[r²SCAN] Cd2Sc3InO8 in R-3m, -2.4% biaxial strain in the (0001) plane: softest optical mode frequency at q = 0 (negative if unstable) = 105.9 1/cm, one-third of the trace of the high-frequency dielectric tensor = 4.196, isotropically averaged refractive index n(λ → ∞) = 2.048, double refraction (n_e − n_o) = 0.049
[r2SCAN+U] SnCrO4 in C2/m, monoclinic: m_e* (31° from [101]) = 0.61 m0, b-axis electron effective mass = 3.8 m0, m_e* (9° from [10−1]) = 5.8 m0